Calculated properties

When trigonal Al1 Co2 In1 [P-3m1, #164] is calculated with PBEsol+DMFT, the linear specific heat coefficient γ is 12.816 mJ/(mol K²). When tetragonal Hf1 Mn1 Zn1 [I4mm, #107] is calculated with PBEsol+DMFT, the linear specific heat coefficient γ is 34.08 mJ/(mol K²).